[r2SCAN meta-GGA] F8Na2SrZr (No. 82): unit cell volume = 335.5 Å³, number of formula units Z = 2
[r2SCAN meta-GGA] CoSn2 (I4/mcm): unit-cell volume = 217.8 Å³, number of atoms in the cell = 12
[r2SCAN meta-GGA] LiZn2Ta2F15 (P3c1): unit cell volume (40 atoms) = 509.6 Å³
[r2SCAN meta-GGA] SiSnTa4V6 (No. 164): unit-cell volume = 183.9 Å³, number of formula units Z = 1
[DFT (PBEsol)] B4Ni2Ta (No. 71): unit cell volume = 118.9 Å³, number of formula units Z = 2
[DFT (PBEsol)] Ag2S2SiTe2Zn (No. 42): unit cell volume (Z = 4) = 779.8 Å³
[rev-vdW-DF2] Al2BrITe2 (No. 1): conventional cell volume = 212.9 Å³, number of formula units Z = 1
[r2SCAN meta-GGA] Ge4Ni3PtTi4 (No. 215): cell volume V = 186.4 Å³, number of formula units Z = 1, volume per atom = 15.53 Å³
[r2SCAN meta-GGA] Au2Zn2In (P4/mbm): unit cell volume (Z = 2) = 179.4 Å³
[r2SCAN+rVV10] CHf3Si (No. 63): unit-cell volume (20 atoms) = 325.6 Å³
[DFT (PBE)] GaO6Sc3 (No. 8): unit-cell volume (20 atoms) = 237.8 Å³, volume per atom = 11.89 Å³
[Stillinger-Weber (force field)] CdS4Se4Zn7 (No. 156): cell volume (16 atoms) = 350.3 Å³
[DFT (PBE)] Al2NiRu (No. 123): unit cell volume (Z = 1) = 51.74 Å³
[PET-OMAD-S (machine-learned potential)] CdHgS2 (No. 156): cell volume = 100.1 Å³, number of formula units Z = 1
[r2SCAN+SOC] Au4InLu (No. 65): unit cell volume (12 atoms) = 228.7 Å³
[DFT-LDA] Y4Si3 (I-43d): cell volume V (28 atoms) = 636.2 Å³, volume per atom = 22.72 Å³
[r2SCAN+rVV10] C10H8Br4Cu2S8 (No. 14): volume of the unit cell (64 atoms) = 1001 Å³
[r2SCAN+D3(BJ)] SI2 (sulfur diiodide) (No. 136): unit-cell volume = 228.2 Å³, number of formula units Z = 2
[r2SCAN+rVV10] C16H11NO3 (No. 2): volume of the unit cell (Z = 2) = 580.9 Å³
[PET-OMAD-S (machine-learned potential)] AsGa2In2Sb3 (No. 160): cell volume (hexagonal axes) = 721.1 Å³, number of atoms in the cell = 24, volume per atom = 30.05 Å³
[DFT (PBE)] rhombohedral LaGaO3 (R-3c): cell volume (hexagonal axes) = 369.5 Å³, number of atoms in the cell = 30, volume per atom = 12.32 Å³
[DFT (PBE)] GeNi3 (No. 139): cell volume = 91.68 Å³, number of formula units Z = 2
[MACE-MPA-0 (machine-learned potential)] CoHfSi2Zr (No. 12): conventional cell volume = 314.2 Å³, number of formula units Z = 4, volume per atom = 15.71 Å³
[r2SCAN meta-GGA] Ni5Si4Y2 (No. 69): volume of the conventional unit cell = 643.3 Å³, number of formula units Z = 4